Calculated properties

AuAl [P6_3/mmc]
functional: LAK
unit cell volume (Z = 2): 75.77 Å³

La6CoO12 [R-3]
functional: SevenNet-l3i5 (machine-learned potential)
unit cell volume (hexagonal axes): 911.7 Å³
number of formula units Z: 3
volume per atom: 16.00 Å³

Os2VGa [Fm-3m]
functional: DFT-r2SCAN
unit cell volume (Z = 4): 217.6 Å³

Mg4P6As12S [I-43m]
functional: Hartree-Fock
unit cell volume: 1253 Å³
number of atoms in the cell: 46
volume per atom: 27.24 Å³

ordered In0.5Sc0.5N [P3m1]
functional: PET-MAD-S 1.6 (machine-learned potential)
unit cell volume (4 atoms): 59.86 Å³

Sb3Te2S [P-3m1]
functional: rev-vdW-DF2
unit cell volume (12 atoms): 361.4 Å³

EuF2 [Fm-3m]
functional: revPBE
unit cell volume: 212.4 Å³
number of atoms in the cell: 12

K3AuSe2 [R-3c]
functional: DFT-PBE
unit cell volume (hexagonal axes): 1300 Å³
number of atoms in the cell: 36
volume per atom: 36.12 Å³

HfAu [Pm-3m]
functional: DFT (LDA)
unit cell volume: 36.91 Å³
number of formula units Z: 1
volume per atom: 18.45 Å³

MnGaCrO5 [Cc]
functional: r2SCAN+U
unit cell volume: 314.2 Å³
number of atoms in the cell: 32
volume per atom: 9.820 Å³

NaLi2AlH6 [R-3]
functional: DFT-r2SCAN
unit cell volume (hexagonal axes): 546.6 Å³
number of formula units Z: 6
volume per atom: 9.110 Å³

YScIn2N4 [Cm]
functional: DFT-PBEsol
unit cell volume (Z = 2): 201.7 Å³
volume per atom: 12.61 Å³

ThOsIrP2 [P4/nmm]
functional: DFT-r2SCAN
unit cell volume (Z = 2): 167.4 Å³

Li3Au3PAs [P3m1]
functional: DFT-PBEsol
unit cell volume (Z = 1): 130.8 Å³

TiSeS [Pnma]
functional: DFT-PBEsol
unit cell volume: 245.6 Å³
number of formula units Z: 4

ZrSnSSe3 [Cm]
functional: HSE06+D3(BJ)
unit cell volume (Z = 2): 286.9 Å³

LaSc2S4Cl [P4/mmm]
functional: PET-MAD-S 1.6 (machine-learned potential)
unit cell volume (Z = 1): 231.3 Å³
volume per atom: 28.91 Å³

La4Pd12Ag [Im-3m]
functional: DFT-r2SCAN
unit cell volume: 649.1 Å³
number of formula units Z: 2

Sr3Al2SnGe [Imm2]
functional: PET-OMat-S (machine-learned potential)
unit cell volume (Z = 2): 426.2 Å³

KNaPrNbO5 [P4/nmm]
functional: DFT-r2SCAN
unit cell volume: 274.7 Å³
number of atoms in the cell: 18

Nb3AlC2 [P6_3/mmc]
functional: AM05
unit cell volume (Z = 2): 158.4 Å³

Sc2Pd3Zn2 [C2/m]
functional: DFT-r2SCAN
unit cell volume (Z = 2): 232.4 Å³

MgRu3Sb3 [P2/m]
functional: r2SCAN+rVV10
unit cell volume (70 atoms): 1250 Å³

CaFeSn3 [Pm-3n]
functional: DFT-r2SCAN
unit cell volume (40 atoms): 925.2 Å³